{"formula": "monoclinic SnO(SO4)", "sg": "#15", "xc": "r²SCAN", "r2SCAN gap without SOC [eV]": 3.74}
{"formula": "monoclinic C8H12N2O6", "sg": "#14", "xc": "r²SCAN", "r2SCAN gap without SOC [eV]": 3.05}
{"formula": "BiTeSe", "sg": "C2/m", "xc": "r²SCAN", "r2SCAN gap without SOC [eV]": 0.39}
{"formula": "SrLaO2Br", "sg": "Cmcm", "xc": "r²SCAN", "r2SCAN gap without SOC [eV]": 3.59}
{"formula": "triclinic C11H12Cl2N2OS2", "sg": "#2", "xc": "r²SCAN", "r2SCAN gap without SOC [eV]": 3.11}
{"formula": "monoclinic CsAg2F7", "sg": "#15", "xc": "r²SCAN", "r2SCAN gap without SOC [eV]": 1.48}
{"formula": "orthorhombic perovskite YScO3", "experimental value": "YScO3 (amorphous): band gap 6.0 eV (film)", "xc": "r²SCAN", "r2SCAN gap without SOC [eV]": 5.06}
{"formula": "tetragonal CaZnGe2N4", "sg": "#82", "xc": "r²SCAN", "r2SCAN gap without SOC [eV]": 2.15}